Computed values

Crystal & Symmetry & System & Functional & Remark & Result \\
\hline
FrTcF6 & R-3m & - & r2SCAN & - & magnetisation 0.15 T \\
BaAs2O6 & P63/mcm & (10-11) surface & r2SCAN & - & surface energy 0.7 J/m² \\
Sr$_2$RhRuO$_8$ & #1 & - & r2SCAN & without LO-TO splitting & highest zone-center phonon 785 cm⁻¹ \\
RbBi(SeO4)2 & P-3 & - & r2SCAN & - & mean Bader charge (Rb) 0.92 e; mean Bader charge (Bi) 2.17 e; mean Bader charge (Se) 2.96 e; mean Bader charge (O) -1.13 e \\
La$_3$YMg$_4$ & #123 & - & r2SCAN & - & field gradient Vzz (Y) 1.76 ×10²¹ V/m²; field gradient's asymmetry (Y) 0.00 \\
Ag$_2$InF$_5$ & #62 & - & HSE06 & - & calculated least direct gap 2.80 eV; calculated band gap with spin-orbit coupling 2.70 eV; calculated least direct gap with spin-orbit coupling 2.70 eV \\
LaB$_2$O$_4$F & #61 & - & r2SCAN & - & elastic constant (C44) 64.6 GPa; elastic constant (C55) 13.8 GPa; elastic constant (C66) 23.8 GPa \\
Li$_2$AgRhCl$_6$ & #146 & - & r2SCAN shifted to the HSE06 gap & - & refractive index at 589 nm (across c) 2.22; refractive index at 589 nm (along c) 2.26 \\